First-principles data

With r²SCAN+rVV10, we obtain for the hexagonal Pm(0001)/monoclinic Ba$_2$Bi$_2$O$_5$(100) interface a shortest interatomic distance across the interface of 2.25 Å and an interfacial dipole energy of 0.17 eV.
With r²SCAN+rVV10, we obtain for P-4m2 Si3Ge(110) [diamond structure (100)] on Cmcm AgCuS(010) a shortest interatomic distance across the interface of 2.20 Å and an interfacial dipole energy of -0.521 eV.
With r²SCAN+rVV10, we obtain for Cmcm ZrSi2(010) on F-43m ZrCoBi(110) a shortest interatomic distance across the interface of 2.24 Å.
Calculations on P-3m1 ZrTe2(0001) on Pnma TlF3(101) with r²SCAN+rVV10 yield a shortest interatomic distance across the interface of 2.96 Å and an interfacial dipole energy of -2.51 eV.
With r²SCAN+rVV10, we obtain for the hexagonal Ti$_2$InN(0001)/cubic gallium phosphide (110) interface a shortest interatomic distance across the interface of 2.42 Å and an interfacial dipole energy of 0.451 eV.
Calculations on the tantalum nitride (10-10) (P-6m2)/trigonal tellurium(10-10) interface, fit 2 with r²SCAN+rVV10 yield a shortest interatomic distance across the interface of 2.59 Å and an interfacial dipole energy of 0.617 eV.
With r²SCAN+rVV10, we obtain for the tetragonal niobium arsenide (101)/hexagonal beryllium oxide (11-20) interface a shortest interatomic distance across the interface of 2.37 Å and an interfacial dipole energy of 0.56 eV.
Calculations on the fcc copper(100)/orthorhombic barium metaniobate (010) interface with r²SCAN+rVV10 yield a shortest interatomic distance across the interface of 1.97 Å and an interfacial dipole energy of 0.717 eV.
Calculations on the cubic Cu$_3$VS$_4$(110)/orthorhombic lanthanum chromite (001) interface with r²SCAN+rVV10 yield a shortest interatomic distance across the interface of 1.92 Å.
Calculations on the tetragonal tin(110)/orthorhombic lanthanum yttrium oxide (001) interface with r²SCAN+rVV10 yield a shortest interatomic distance across the interface of 2.12 Å.
Calculations on the C49 zirconium disilicide (001)/cubic germanium telluride (100) interface, fit 4 with r²SCAN+rVV10 yield a shortest interatomic distance across the interface of 2.35 Å and an interfacial dipole energy of -0.0233 eV.
Calculations on the cubic iron rhodium (100)/cubic sodium bromide (100) interface with r²SCAN+rVV10 yield a shortest interatomic distance across the interface of 2.88 Å and an interfacial dipole energy of 1.53 eV.
Calculations on the fcc aluminum(111)/fluorite calcium fluoride (111) interface, fit 2 with r²SCAN+rVV10 yield a shortest interatomic distance across the interface of 1.93 Å and an interfacial dipole energy of 1.26 eV.
Calculations on the fcc aluminum(100)/cubic carbon(100) interface with r²SCAN+rVV10 yield a shortest interatomic distance across the interface of 1.96 Å.
With r²SCAN+rVV10, we obtain for the hexagonal hafnium diboride (10-11)/trigonal SrMg$_2$As$_2$(0001) interface, fit 2 a shortest interatomic distance across the interface of 2.23 Å and an interfacial dipole energy of 1.43 eV.
Calculations on the bcc niobium(110)/skutterudite iridium triantimonide (110) interface with r²SCAN+rVV10 yield a shortest interatomic distance across the interface of 2.66 Å.